Computed values

Within r2SCAN meta-GGA, MoSi2-type Ti2Pd (at 300 K) (remark: metallic, and in good metals electrons carry most of the heat; the lattice part leaves out scattering by electrons, so may be too high) is found to have a κe (Wiedemann–Franz, 300 K) of 47 W/(m·K), a lattice thermal conductivity (kL) of 10 W/(m·K), a lattice thermal conductivity κ_pure of isotopically pure material of 10 W/(m·K), a κph with boundary scattering for 100 nm grains of 6.0 W/(m·K), a phonon thermal diffusivity Dph of 4.1 mm²/s, a CV of 2.41 MJ/(m³ K) and a heat-capacity-weighted anharmonic phonon linewidth as a percentage of frequency of 1.5.
Within r²SCAN+rVV10, GeAsTe3 (P2_1/m) (at 300 K) (remark: metallic, and in good metals electrons carry most of the heat; the lattice part leaves out scattering by electrons, so may be too high) is found to have a Wiedemann–Franz estimate of the electron thermal conductivity in r2SCAN at 300 K of 5.2 W/(m·K), an a-axis lattice thermal conductivity of a single 100 nm grain of 0.38 W/(m·K), a b-axis lattice thermal conductivity of a single 100 nm grain of 0.99 W/(m·K) and a κL ∥ c (within one 100 nm grain) of 0.57 W/(m·K).
WRu3 (P-6m2) (at 300 K) was studied in r2SCAN meta-GGA (remark: metallic, and in good metals electrons carry most of the heat; the lattice part leaves out scattering by electrons, so may be too high), where its κe (Wiedemann–Franz, 300 K) equals 40 W/(m·K), its lattice thermal conductivity (kL) equals 18 W/(m·K), its lattice thermal conductivity κ_pure of isotopically pure material equals 22 W/(m·K), its κph with boundary scattering for 100 nm grains equals 13 W/(m·K), its phonon thermal diffusivity Dph equals 6.5 mm²/s, its CV equals 2.77 MJ/(m³ K) and its heat-capacity-weighted anharmonic phonon linewidth as a percentage of frequency equals 0.40.
CoB (cobalt monoboride) (I4_1/amd) was studied in r2SCAN meta-GGA (remark: metallic, and in good metals electrons carry most of the heat), where its κe (Wiedemann–Franz, 300 K) equals 15 W/(m·K), its bulk-to-shear modulus ratio equals 1.90, its longitudinal sound velocity equals 8.35 km s⁻¹, its shear sound velocity equals 4.64 km s⁻¹, its Debye velocity equals 5.17 km s⁻¹, its Debye temperature (ΘD) equals 780 K and its amorphous limit of the lattice thermal conductivity equals 2.5 W/(m·K). In the lab, CoB (Pnma) shows a Debye temperature of 696 K (calorimetric, low-temperature specific heat).
Cu3GeS4 (I-42m) was studied in r2SCAN meta-GGA (remark: metallic, and in good metals electrons carry most of the heat), where its κe (Wiedemann–Franz, 300 K) equals 23 W/(m·K), its bulk-to-shear modulus ratio equals 2.55, its longitudinal sound velocity equals 5.40 km s⁻¹, its shear sound velocity equals 2.74 km s⁻¹, its Debye velocity equals 3.07 km s⁻¹, its Debye temperature (ΘD) equals 349 K and its amorphous limit of the lattice thermal conductivity equals 0.88 W/(m·K).
Within r2SCAN meta-GGA, ScIr3Al2 (P4/mmm) (remark: metallic, and in good metals electrons carry most of the heat) is found to have a carrier thermal conductivity LσT at 300 K calculated with PBEsol of 86 W/(m·K), a bulk-to-shear modulus ratio of 2.46, a longitudinal sound velocity of 5.14 km s⁻¹, a shear sound velocity of 2.64 km s⁻¹, a Debye velocity of 2.95 km s⁻¹, a Debye temperature (ΘD) of 361 K and an amorphous limit of the lattice thermal conductivity of 0.98 W/(m·K).
Within r2SCAN meta-GGA, Y2Ni3PdGe4 (P-4m2) (remark: metallic, and in good metals electrons carry most of the heat) is found to have a κe (Wiedemann–Franz, 300 K) of 32 W/(m·K), a bulk-to-shear modulus ratio of 2.47, a longitudinal sound velocity of 5.16 km s⁻¹, a shear sound velocity of 2.65 km s⁻¹, a Debye velocity of 2.97 km s⁻¹, a Debye temperature (ΘD) of 348 K and an amorphous limit of the lattice thermal conductivity of 0.90 W/(m·K).
Within r2SCAN meta-GGA, FeCoRh4Ga2 (P4/mmm) (remark: metallic, and in good metals electrons carry most of the heat) is found to have a carrier thermal conductivity LσT at 300 K calculated with PBEsol of 110 W/(m·K), a bulk-to-shear modulus ratio of 2.12, a longitudinal sound velocity of 5.84 km s⁻¹, a shear sound velocity of 3.14 km s⁻¹, a Debye velocity of 3.51 km s⁻¹, a Debye temperature (ΘD) of 442 K and an amorphous limit of the lattice thermal conductivity of 1.2 W/(m·K).